Calculated properties

compound & theory & lattice vibrational free energy at 50 K [meV atom⁻¹] & lattice vibrational free energy at 100 K [meV atom⁻¹] & lattice vibrational free energy at 200 K [meV atom⁻¹] & lattice vibrational free energy at 298 K [meV atom⁻¹] & lattice vibrational free energy at 600 K [meV atom⁻¹] & lattice vibrational free energy at 1000 K [meV atom⁻¹] \\
\hline
lanarkite-type dilead molybdate & DFT (r2SCAN) & 54 & 49 & 31 & 3 & -118 & -335 \\